DFT results

According to r2SCAN+rVV10, P4/nmm HfSiS(001) on R-3c Al2O3(01-12) (remark: this method failed a lab check: work of separation) has a work of separation of 0.994 J/m².